Simulation summary

At the r²SCAN+rVV10 level, Nd2Te3 (space group Pnma) (at 600 K) shows a 100 × F_cubic/F_harmonic at classical thermal displacements of 25, a percent 4-phonon contribution to τ⁻¹ of heat-carrying phonons of 14 and a coherence contribution to lattice thermal conductivity in percent of 22.
According to r2SCAN meta-GGA, BiFeSe (space group Pbca) (for T = 300 K) has a 100 × F_cubic/F_harmonic at classical thermal displacements of 24, a percent 4-phonon contribution to τ⁻¹ of heat-carrying phonons of 5 and a coherence contribution to lattice thermal conductivity in percent of 4.